Simulation summary

Formula & Symmetry & Method & Remark & Result \\
\hline
galena (PbS) & - & LDA & - & cell volume V 198.9 Å³; number of formula units Z 4 \\
BaMg$_2$Si$_2$ & I4/mmm, no. 139 & PBEsol & - & unit cell volume 232.2 Å³; number of formula units Z 2 \\
LuIr$_2$ & Fd$\bar{3}$m, no. 227 & PET-MAD (a learned potential that was trained on r2SCAN), at its own relaxed structure and not DFT's & - & conventional cell volume 413.5 Å³; number of atoms in the cell 24 \\
CsSnBrCl2 & P4/mmm & r2SCAN+rVV10 & - & volume of the conventional unit cell (Z = 1) 176.1 Å³ \\
ZnF$_2$ & P6$_2$22, no. 180 & SevenNet-l3i5+D3(BJ) (machine-learned potential) & - & unit cell volume (Z = 3) 207.5 Å³ \\
Cs$_5$Au$_2$HCl & Cmcm, no. 63 & r2SCAN+rVV10 & - & cell volume 1398 Å³; number of formula units Z 4 \\
Cd$_2$ZnTe$_3$ & Cc, no. 9 & HSEsol & - & cell volume V 763.0 Å³; number of atoms in the cell 24; volume per atom 31.79 Å³ \\
RuRhInSb$_4$ & P2$_1$/c, no. 14 & r2SCAN+rVV10 & - & cell volume V (28 atoms) 626.9 Å³ \\
ordered ZrSe$_{0.5}$S$_{0.5}$ & Imma, no. 74 & GFN1-xTB (tight binding) & doubtful: it relaxed to a cell whose proportions differ from the given one's by over 8% & conventional cell volume 339.0 Å³; number of atoms in the cell 16 \\
TaPtIn & F$\bar{4}$3m, no. 216 & r2SCAN & - & conventional cell volume 241.0 Å³; number of formula units Z 4 \\
Rh$_3$PtAl$_4$ & Pmmm, no. 47 & r2SCAN & - & volume of the conventional unit cell (8 atoms) 108.2 Å³ \\
TiOsIrAl & F$\bar{4}$3m, no. 216 & PBEsol & - & volume of the conventional unit cell 222.1 Å³; number of formula units Z 4 \\
ordered NaI$_{0.5}$Cl$_{0.5}$ & P4/mmm, no. 123 & PBEsol & - & unit cell volume 112.6 Å³; number of atoms in the cell 4 \\
Co$_8$Pt$_3$ & C2/m, no. 12 & EAM (force field) & - & unit-cell volume 263.0 Å³; number of formula units Z 2; volume per atom 11.95 Å³ \\
Ti$_3$AlN$_2$ MAX phase & - & PBEsol & - & unit cell volume 140.0 Å³; number of atoms in the cell 12 \\
TiNbSe$_3$ & P6$_3$22, no. 182 & vdW-DF3-opt2 & - & unit cell volume (Z = 4) 396.4 Å³ \\
Co$_3$NiRh$_4$Ga$_8$ & Pm$\bar{3}$m, no. 221 & r2SCAN & - & conventional cell volume (Z = 1) 205.1 Å³; volume per atom 12.82 Å³ \\
CCl$_3$F$_3$Si & C2/m, no. 12 & r2SCAN+D3(BJ) & - & unit cell volume 662.1 Å³; number of formula units Z 4 \\
CaNi3B & P4mm & PBEsol & - & conventional cell volume (5 atoms) 61.19 Å³ \\
Zn$_3$Cd$_2$In$_2$S$_8$ & F222, no. 22 & LDA & - & cell volume (Z = 4) 1316 Å³; volume per atom 21.94 Å³ \\
LaTlSeTe & P$\bar{6}$m2, no. 187 & PBE0 & - & volume of the conventional unit cell 281.6 Å³; number of atoms in the cell 8; volume per atom 35.20 Å³ \\
PtTe & P6$_3$mc, no. 186 & PBEsol & - & volume of the conventional unit cell (Z = 2) 103.3 Å³ \\
Ba5Nb4O15 & P-3m1 & HSE06 & - & volume of the conventional unit cell 342.5 Å³; number of formula units Z 1 \\
TlInP$_2$Se$_6$ & P$\bar{1}$, no. 2 & r2SCAN & - & unit cell volume (Z = 2) 564.2 Å³ \\
Lu$_4$PbC$_2$Sb & P$\bar{6}$m2, no. 187 & r2SCAN+rVV10 & - & unit cell volume 162.6 Å³; number of atoms in the cell 8 \\
KPd$_2$O$_3$ & R$\bar{3}$m, no. 166 & r2SCAN & - & cell volume (hexagonal axes, 36 atoms) 597.2 Å³; volume per atom 16.59 Å³ \\
ordered Zn$_{0.75}$Cd$_{0.25}$Se & Amm2, no. 38 & HISS+SOC & - & unit-cell volume 405.3 Å³; number of atoms in the cell 16 \\
ordered Sn$_{0.5}$Si$_{0.5}$O$_2$ & P2, no. 3 & PET-MAD-S 1.6+D3(BJ) (machine-learned potential) & - & unit-cell volume 261.2 Å³; number of atoms in the cell 18; volume per atom 14.51 Å³ \\
double perovskite Ba$_2$MgMoO$_6$ & - & HSE06 & - & unit cell volume 526.0 Å³; number of atoms in the cell 40; volume per atom 13.15 Å³ \\
Au$_3$Cd & Pm$\bar{3}$m, no. 221 & PBE & - & unit-cell volume 74.09 Å³; number of atoms in the cell 4; volume per atom 18.52 Å³ \\
K$_4$Si$_2$(OH)F$_{11}$ & P2$_1$2$_1$2$_1$, no. 19 & r2SCAN & - & unit cell volume (Z = 4) 1052 Å³ \\
Hf3SbN & Pm-3m & TM & - & unit cell volume (5 atoms) 86.85 Å³ \\